DFT results

When CaAs$_{2}$O$_{6}$ (space group P6$_{3}$/mcm) is calculated with r2SCAN, the static dielectric constant is 9.4.
When NaLi$_{2}$BiBr$_{6}$ (space group R$\bar{3}$) is calculated with PBEsol+D3, the volume is 27.0 Å³/atom.
When Ni$_{2}$SiO$_{5}$ (space group C2/m) is calculated with HSE06 (remark: the magnetic order is undecided), the net magnetic moment is 0.25 μB/atom.
We ran r2SCAN+rVV10 on a cubic SrHg (110)/fcc Cu (100) stack, fit 3 and found that its work of separation is 2.02 J/m², its shortest distance across is 2.60 Å and its contact potential is -1.60 eV.